1. KScS2 (R-3m): DFT-PBE unit cell volume (hexagonal axes, Z = 3) 279.5 Å³
2. MoZnGa2 (I4/mmm, #139): DFT-r2SCAN unit cell volume 116.6 Å³, number of formula units Z 2
3. LiMoBeB2 (I-4m2): DFT-r2SCAN unit cell volume 86.80 Å³, number of formula units Z 2
4. Ti3Mo2WGe2Si (Amm2, #38): MACE-MPA-0 (machine-learned potential) unit cell volume 280.3 Å³, number of atoms in the cell 18
5. Mg2Hg2S3Se (R-3m, #166): DFT-r2SCAN unit cell volume (hexagonal axes, 24 atoms) 482.2 Å³, volume per atom 20.09 Å³
6. LuMn4Al8 (I4/mmm, #139): DFT-PBE unit cell volume (26 atoms) 373.6 Å³, volume per atom 14.37 Å³
7. RbB2F7 (P1, #1): r²SCAN+rVV10 unit cell volume (10 atoms) 140.2 Å³
8. Zr3SiO8 (P2/m): MACE-MPA-0 (machine-learned potential) unit cell volume (Z = 1) 143.6 Å³
9. Zr2SiGeO8 (I-4, #82): SevenNet-l3i5 (machine-learned potential) unit cell volume (24 atoms) 252.0 Å³, volume per atom 10.50 Å³
10. Ru2CoNiAl4 (P4mm, #99): mBEEF unit cell volume (8 atoms) 98.51 Å³, volume per atom 12.31 Å³
11. KIr2ZnGe2 (P4/nmm): r²SCAN+rVV10 unit cell volume 263.5 Å³, number of formula units Z 2
12. PbZnSSe (R3m, #160): vdW-DF-cx unit cell volume (hexagonal axes) 265.2 Å³, number of formula units Z 3
13. Ba2BiTaO6 (P4/mmm, #123): DFT-PBE unit cell volume 165.0 Å³, number of atoms in the cell 10
14. ZnSnCl6 (R-3, #148): SevenNet-l3i5 (machine-learned potential) unit cell volume (hexagonal axes) 573.5 Å³, number of formula units Z 3, volume per atom 23.90 Å³
15. BaAg3In (I4mm, #107): MACE-MPA-0 (machine-learned potential) (remark: doubtful: it relaxed to a cell whose proportions differ from the given one's by over 8%) unit cell volume (Z = 2) 271.1 Å³
16. LiCu3HfTe4 (P-43m, #215): r²SCAN+rVV10 unit cell volume 229.0 Å³, number of formula units Z 1, volume per atom 25.45 Å³